DFT results

MnNbPdSe₄ (space group Cm) | r2SCAN | unit cell volume (14 atoms): 293.4 Å³
Ti₄Zr₄BiSb₃ (space group Amm2) | PBEsol | unit cell volume: 494.5 Å³ | number of formula units Z: 2
HfGe (space group Cmcm) | vdW-DF-cx | unit cell volume: 144.6 Å³ | number of atoms in the cell: 8
SrCaAgBi (space group F4̄3m) | r2SCAN | unit cell volume (Z = 4): 482.4 Å³ | volume per atom: 30.15 Å³